DFT results

## Ca4PNSe (Cmcm, orthorhombic)
r²SCAN+SOC results
intrinsic carrier conc. (T = 600 K): 5.6e+14 per cm³
intrinsic carrier conc. (T = 900 K): 4.7e+16 per cm³